Computed values

## O₁₂Rb₂U₃Zr in No. 166
DFT (r2SCAN) results
⟨q_Bader⟩(Rb): 0.93 e
⟨q_Bader⟩(U): 3.04 e
⟨q_Bader⟩(Zr): 2.72 e
⟨q_Bader⟩(O): -1.14 e

## Ag₂Ba₂In in No. 127
DFT (r2SCAN) results
⟨q_Bader⟩(Ba): 1.18 e
⟨q_Bader⟩(Ag): -0.82 e
⟨q_Bader⟩(In): -0.71 e

## AuMg₂Rh in No. 123
DFT (r2SCAN) results
⟨q_Bader⟩(Mg): 1.60 e
⟨q_Bader⟩(Rh): -1.71 e
⟨q_Bader⟩(Au): -1.49 e

## Ba₂CeO₆Ti in No. 12
DFT (r2SCAN) results
⟨q_Bader⟩(Ba): 1.58 e
⟨q_Bader⟩(Ce): 2.29 e
⟨q_Bader⟩(Ti): 2.35 e
⟨q_Bader⟩(O): -1.30 e